| Compound | Symmetry | Method | Result |
|---|---|---|---|
| KMoO3 | Pm-3m | r2SCANh | total magnetic moment per formula unit 0.00 μB |
| SnNbO4 | C2/c | r2SCAN meta-GGA | magnetic moment per formula unit 0.00 μB |